First-principles data

crystal & symmetry & theory & result \\
\hline
CsAu3Te2 & P-3m1, No. 164 & r²SCAN shifted to the HSE06 gap + SOC & long-wavelength limit of the optical refractive index n∞ 2.68; optical dielectric constant 7.20; optical constant n at 589 nm 3.03; birefringence in the long-wavelength limit 0.038; birefringence Δn at 589 nm 0.062; energy at which direct absorption first reaches 1 per micrometre 2.47 eV \\
C4H12N2O8P2Zn2 & P-1, No. 2 & r²SCAN+rVV10 shifted to the HSE06 gap & long-wavelength limit of the optical refractive index n∞ 1.62; optical dielectric constant 2.64; optical constant n at 589 nm 1.64; birefringence in the long-wavelength limit 0.018; birefringence Δn at 589 nm 0.019; Abbe number 75 \\
Y2CS & R-3m, No. 166 & r²SCAN shifted to the HSE06 gap & long-wavelength limit of the optical refractive index n∞ 3.55; optical dielectric constant 12.6; optical constant n at 589 nm 3.17; birefringence in the long-wavelength limit 0.303; birefringence Δn at 589 nm 0.298; energy at which direct absorption first reaches 1 per micrometre 0.74 eV \\
C10H12ClNO & P-1 & r²SCAN+rVV10 shifted to the HSE06 gap & long-wavelength limit of the optical refractive index n∞ 1.73; optical dielectric constant 3.01; optical constant n at 589 nm 1.77; birefringence in the long-wavelength limit 0.287; birefringence Δn at 589 nm 0.325; Abbe number 26 \\